## BaO3Os (P63/mmc, #194)
PBEsol results
volume of the unit cell: 268.0 Å³
number of formula units Z: 4

## AlNi2Pu (R-3m, #166)
r2SCAN results
cell volume (hexagonal axes): 188.9 Å³
number of atoms in the cell: 12

## I3La (R-3c, #167)
r2SCAN results
unit cell volume (hexagonal axes, Z = 6): 1144 Å³
volume per atom: 47.66 Å³

## Cu2Ni5V (I4/mmm, #139)
r2SCAN results
cell volume (16 atoms): 173.8 Å³

## InN5Sc2Y2 (Immm, #71)
PET-OMat-S (machine-learned potential) results
conventional cell volume: 263.4 Å³
number of formula units Z: 2

## tausonite (O3SrTi)
PBE results
unit cell volume (5 atoms): 60.85 Å³

## GaHf3N (Cmcm, #63)
r2SCAN results
volume of the unit cell: 325.8 Å³
number of atoms in the cell: 20

## LaSe2 (Immm, #71)
BLYP results
unit-cell volume (12 atoms): 385.1 Å³

## Pd (Fm-3m)
optB88-vdW results
cell volume: 61.85 Å³
number of atoms in the cell: 4
volume per atom: 15.46 Å³

## Hg2SSe (R3m, #160)
PBE+D3 results
conventional cell volume (hexagonal axes): 333.1 Å³
number of formula units Z: 3
volume per atom: 27.75 Å³

## LaPdRuY (F-43m, #216)
MACE-MPA-0 (machine-learned potential) results
unit cell volume: 353.4 Å³
number of atoms in the cell: 16

## GeN3P (Amm2, #38)
r2SCAN results
cell volume (Z = 2): 117.6 Å³
volume per atom: 11.76 Å³

## Br2HK (I4/mcm, #140)
r2SCAN results
unit cell volume (16 atoms): 442.5 Å³

## Ga2PbS2Se2 (Cccm, #66)
HSE12 results
conventional cell volume (28 atoms): 702.5 Å³

## AgCd2GaSe4 (I-42m, #121)
LDA results
cell volume (16 atoms): 412.1 Å³

## FePt (Pm-3m)
EAM (force field) results
remark: not the ground state
volume of the conventional unit cell: 24.60 Å³
number of atoms in the cell: 2

## CCoCuLa2 (P4/mmm, #123)
HISS results
unit cell volume (Z = 1): 101.0 Å³
volume per atom: 20.21 Å³

## NiIn4C2 (P-3)
r2SCAN+rVV10 results
conventional cell volume: 1184 Å³
number of atoms in the cell: 63

## B3Cu2I2N3 (P321, #150)
r2SCAN+rVV10 results
cell volume V (10 atoms): 171.5 Å³

## Na2Te (Fm-3m)
rSCAN results
conventional cell volume: 388.5 Å³
number of formula units Z: 4
volume per atom: 32.37 Å³

## pyrochlore O7Tb2Zr2
r2SCAN results
unit-cell volume (88 atoms): 1161 Å³
volume per atom: 13.19 Å³

## O2Te (C2, #5)
PET-OMAD-S+D3(BJ) (machine-learned potential) results
remark: doubtful: it relaxed to a cell whose proportions differ from the given one's by over 8%
unit cell volume: 171.0 Å³
number of formula units Z: 4

## AgRu2Ti (I-4m2, #119)
PET-OMat-S (machine-learned potential) results
conventional cell volume: 119.9 Å³
number of formula units Z: 2

## GeSi4Sn (Imm2, #44)
PET-OMAD-S (machine-learned potential) results
cell volume V (12 atoms): 270.5 Å³
volume per atom: 22.54 Å³

## BeSe4Zn3 (P-43m, #215)
PBEsol results
unit cell volume (Z = 1): 166.8 Å³

## Al9MoTaTi (Fmm2, #42)
RPBE results
unit cell volume: 756.2 Å³
number of atoms in the cell: 48
volume per atom: 15.75 Å³

## BaSeCl (Immm)
PBEsol results
volume of the conventional unit cell: 388.7 Å³
number of formula units Z: 4
volume per atom: 32.39 Å³

## FeN (I4/mmm, #139)
PBEsol results
volume of the conventional unit cell (Z = 2): 32.75 Å³

## Co3RuSi8 (Pm-3m, #221)
PBEsol results
conventional cell volume (12 atoms): 156.8 Å³

## Ca2O12SeSn2Te (C2, #5)
PBEsol results
cell volume V: 470.7 Å³
number of atoms in the cell: 36

## InAl2Sb3 (Imm2)
PET-OMat-S (machine-learned potential) results
cell volume: 385.8 Å³
number of formula units Z: 2

## Ba2Au3GaSn4 (P-4m2)
r2SCAN results
cell volume V (10 atoms): 263.8 Å³